First-principles data

1. gamma-Sn3N4: HSE06 HSE06 lattice thermal conductivity in the a direction at 300 K from the phonon BTE 45.16 W/(m·K), BTE-calculated LTC along the b axis at 300 K using HSE06 45.16 W/(m·K), c-axis lattice thermal conductivity at 300 K from the Boltzmann transport equation with HSE06 45.16 W/(m·K), thermal-conductivity-weighted median phonon mean free path at 300 K from HSE06 BTE calculations 352.7 nm, average isotopically pure lattice thermal conductivity at 300 K (BTE, HSE06) 48.12 W/(m·K), four-phonon scattering rate normalized to the total rate for heat-carrying phonons at 300 K (BTE at the HSE06 level) 2.3 %
2. SnW2O8 [P2/c]: HSE06 HSE06 lattice thermal conductivity in the a direction at 300 K from the phonon BTE 9.86 W/(m·K), BTE-calculated LTC along the b axis at 300 K using HSE06 7.66 W/(m·K), c-axis lattice thermal conductivity at 300 K from the Boltzmann transport equation with HSE06 10.22 W/(m·K), thermal-conductivity-weighted median phonon mean free path at 300 K from HSE06 BTE calculations 95.0 nm, average isotopically pure lattice thermal conductivity at 300 K (BTE, HSE06) 8.95 W/(m·K), four-phonon scattering rate normalized to the total rate for heat-carrying phonons at 300 K (BTE at the HSE06 level) 3.7 %
3. IrSr3O6 [No. 14]: HSE06 (remark: without scattering by spins) HSE06 lattice thermal conductivity in the a direction at 300 K from the phonon BTE 1.94 W/(m·K), BTE-calculated LTC along the b axis at 300 K using HSE06 1.79 W/(m·K), c-axis lattice thermal conductivity at 300 K from the Boltzmann transport equation with HSE06 2.07 W/(m·K), average isotopically pure lattice thermal conductivity at 300 K (BTE, HSE06) 1.95 W/(m·K), maximum directional lattice thermal conductivity κ_lat at T = 300 K (BTE with HSE06 force constants) 2.13 W/(m·K)